Simulation summary

| Crystal | Symmetry | System | Functional | Remark | Result |
|---|---|---|---|---|---|
| lithium silver gallium selenide LiAgGa₂Se₄ | No. 82 | Te replacing Se (TeSe), 1 in 20 | MS-PBEl | doubtful: it includes the strain energy of another functional's geometry | substitution energy 0.5 eV |
| a-HfSiO₄ | - | Sb replacing Si (SbSi), mean over sites | HSE06 | this method failed its lab check; a learned potential made the glass | effective U for charge state 0 -0.73 eV |
| barium gallium fluoride BaGaF₅ | No. 4 | - | r2SCAN | - | Ga–F nearest-neighbor distance 1.84 Å; Ba–F nearest-neighbor distance 2.63 Å |
| rhombohedral LaAlO₃ | No. 167 | Al-site vacancy adjacent to Sr replacing La (VAl–SrLa) | PBE0 | a level of Sr_La–v_Al may be missing | binding energy ((Sr_La–V_Al)⁴⁻ formed from Sr_La⁻ + V_Al³⁻, energy cost of separating the pair) -0.40 eV |